Crystal, Space group, Functional, Result
Fe₂H₁₃La₃, R3m, r2SCAN, "unit cell volume (hexagonal axes, 54 atoms) 588.6 Å³"
LaMoO₄, I4₁/amd, r2SCAN, unit cell volume (24 atoms) 389.4 Å³
Ni₂PbSc₂, Immm, vdW-DF2, conventional cell volume (Z = 2) 192.8 Å³
HfMgPt₂Sb₂, I4̄2d, PBEsol, conventional cell volume (24 atoms) 502.7 Å³; volume per atom 20.95 Å³
Y2S3, C2/c, vdW-DF3-opt1, unit cell volume 499.3 Å³; number of atoms in the cell 20
Sb₂Zn₃, P1̄, PBEsol, cell volume 243.3 Å³; number of atoms in the cell 10
HLiNbO₆Sb, R3, PBE, "cell volume V (hexagonal axes, Z = 3) 296.5 Å³"
NbRu7, Cmm2, GFN1-xTB (tight binding), volume of the unit cell 229.4 Å³; number of atoms in the cell 16; volume per atom 14.34 Å³